Calculated properties

When rhombohedral PbMgSe2 [R-3m] is calculated with HSE06@PBE, the calculated band gap is 1.15 eV. When orthorhombic YCo2B6 [Immm] is calculated with DFT (PBE), the density is 5.66 g/cm³, the energy above competing phases is 34 meV/atom, the cohesive energy is 6.22 eV/atom and the states at Fermi level is 0.30 per eV per atom.